First-principles data

r2SCAN meta-GGA run on SrFeNiAs2 [I-4m2] finished: unit cell volume = 189.8 Å³, number of formula units Z = 2, volume per atom = 18.98 Å³
MACE-MPA-0 (machine-learned potential) run on ordered Al0.75Ga0.25P [P-43m] finished: unit cell volume = 166.0 Å³, number of atoms in the cell = 8, volume per atom = 20.75 Å³
MACE-MPA-0 (machine-learned potential) run on MgCo2Pb [P4/mmm] finished: unit cell volume (Z = 1) = 61.41 Å³
GGA-PBE run on Sr3Zr2NbO9 [P-3m1] finished: unit cell volume (15 atoms) = 212.1 Å³, volume per atom = 14.14 Å³
r2SCAN meta-GGA run on La3MgAlSe7 [P63] finished: unit cell volume = 631.2 Å³, number of atoms in the cell = 24
HISS run on CaOsCoC2 [I-4m2] finished: unit cell volume (10 atoms) = 129.4 Å³, volume per atom = 12.94 Å³
r2SCAN+U run on Mg2MnWO6 [R3] finished: unit cell volume (hexagonal axes, 30 atoms) = 324.9 Å³
SevenNet-l3i5+D3(BJ) (machine-learned potential) run on In2AlPAs2 [Cm] finished: unit cell volume = 307.4 Å³, number of formula units Z = 2
r2SCAN-L run on ordered In0.25Al0.75P0.75Sb0.25 [Pmm2] finished: unit cell volume (8 atoms) = 189.2 Å³
HSE06 hybrid DFT run on CsVN2 [Fd-3m] finished: unit cell volume = 566.1 Å³, number of atoms in the cell = 32
PBE+D3 run on skutterudite iridium triarsenide finished: unit cell volume (32 atoms) = 613.8 Å³
PBEsol+SOC run on rock-salt hafnium monocarbide [Fm-3m] finished: unit cell volume (8 atoms) = 97.58 Å³
r2SCAN meta-GGA run on Ca2IrIn8 [P4/mmm] finished: unit cell volume = 265.6 Å³, number of formula units Z = 1, volume per atom = 24.15 Å³
EAM (force field) run on W3Re [Immm] finished: unit cell volume (Z = 2) = 121.1 Å³
r2SCAN meta-GGA run on ordered RbMgAs0.5Sb0.5 [P4mm] finished: unit cell volume (6 atoms) = 188.4 Å³, volume per atom = 31.40 Å³
r2SCAN meta-GGA run on Ti4CoPd [P4/mmm] finished: unit cell volume (Z = 1) = 91.01 Å³, volume per atom = 15.17 Å³
GGA-PBEsol run on Sr2ZrNbO6 [P4/mmm] finished: unit cell volume (Z = 1) = 135.4 Å³
MACE-MPA-0 (machine-learned potential) run on rock-salt LaSe [Fm-3m] finished: unit cell volume = 227.1 Å³, number of atoms in the cell = 8
MACE-MPA-0 (machine-learned potential) run on LiBaAgHfS4 [P-42c] finished: unit cell volume = 400.7 Å³, number of formula units Z = 2, volume per atom = 25.04 Å³
rev-vdW-DF2 run on MoPb2S4Se2 [P-3m1] (remark: doubtful: it relaxed to a cell whose proportions differ from the given one's by over 8%) finished: unit cell volume (Z = 1) = 203.1 Å³, volume per atom = 22.57 Å³
PET-OMat-S (machine-learned potential) run on Y3Pd3Zn2Cd [Amm2] finished: unit cell volume = 370.7 Å³, number of atoms in the cell = 18, volume per atom = 20.60 Å³
GGA-PBEsol run on K5AgS3 [P-62m] finished: unit cell volume = 288.3 Å³, number of formula units Z = 1
PET-OMAD-S (machine-learned potential) run on Sc4InN5 [I4/m] finished: unit cell volume = 228.4 Å³, number of formula units Z = 2
PET-OMat-S (machine-learned potential) run on ordered Cs2AuSb0.5P0.5 [Amm2] finished: unit cell volume (16 atoms) = 650.9 Å³, volume per atom = 40.68 Å³